anatase TiO2 (I41/amd), Al on Ti's site next to interstitial H by HSE => pair binding energy (positive if bound) for EF = Ev + Eg/2 0.23 eV, pair binding energy (positive if bound) for n-type limit, EF = Ec 0.23 eV, pair binding energy (positive if bound) for neutral pair from neutral constituents 3.13 eV
1L WSi2N4/MoSi2(110) by r2SCAN+rVV10 with HSE06 band edges (remark: this method failed a lab check: a barrier's change between two contacts, against spectra) => electron barrier height 0.813 eV, hole barrier height 1.882 eV
V5MnRu4 (P4/mmm) by r²SCAN => V 3d PDOS per atom integrated over occupied states 3.8, centre of gravity of the occupied V 3d states with respect to the Fermi energy -2.59 eV, Mn 3d PDOS per atom integrated over occupied states 5.8, centre of gravity of the occupied Mn 3d states with respect to the Fermi energy -2.65 eV, Ru 4d PDOS per atom integrated over occupied states 7.3, centre of gravity of the occupied Ru 4d states with respect to the Fermi energy -3.54 eV
K2SrHfTe4 (P2/m) by HSE => calculated direct band gap 1.01 eV, calculated SOC-corrected band gap 0.81 eV, calculated spin-orbit-corrected direct band-gap energy 0.81 eV
cadmium diarsenide (CdAs2) (Aea2) by HSE => calculated direct band gap 1.53 eV
InSb3F18 (P-3c1) by r2SCAN and r2SCAN+rVV10 => maximum polar LO phonon wavenumber 727 cm⁻¹
chalcopyrite magnesium silicon nitride, n-type carriers by HSE06 with spin–orbit coupling => peak relaxation-time-normalized power factor at 300 K 2.7 ×10¹⁰ W/(m K² s), peak relaxation-time-normalized power factor at 600 K 7.6 ×10¹⁰ W/(m K² s), peak relaxation-time-normalized power factor at 900 K 14 ×10¹⁰ W/(m K² s)
C11H18N4O5SZn (P-1) by r2SCAN+rVV10 => electron effective mass for density of states calculations 4.2 m0, CB effective density of states at 300 K 2.2e+20 cm⁻³, energy difference between the first and second conduction bands 0.10 eV, hole effective mass 7.1 m0, density of states effective mass of holes 5.8 m0, effective density of states in the valence band at 300 K 3.5e+20 cm⁻³
SrCsAsS4 (P21/m) by r2SCAN+rVV10 => sulfur 3p band centre (filled states only, valence band top at zero) -1.56 eV
Co3Cr4P6O24 (P-1) by r2SCAN+U => √⟨u_a²⟩ of Co at 298 K 0.073 Å, Co rms displacement from equilibrium along b, ⟨u_b²⟩^(1/2), at 298 K 0.069 Å, 298 K rms displacement ⟨u_c²⟩^(1/2) of cobalt atoms 0.077 Å, √⟨u_a²⟩ of Cr at 298 K 0.057 Å, Cr rms displacement from equilibrium along b, ⟨u_b²⟩^(1/2), at 298 K 0.059 Å, 298 K rms displacement ⟨u_c²⟩^(1/2) of chromium atoms 0.057 Å
In2P2Se3S5 (P21) by HSE06+D3 => net magnetic moment μ 0.0 μ_B/atom
Nd(SO4)(OH) (P21/c) by r2SCAN shifted to the HSE06 gap => long-wavelength index of refraction 1.73, ε∞ 2.99, 589 nm refractive index 1.74, static electronic birefringence 0.016, birefringence at 589 nm 0.017, Abbe number (νd) 68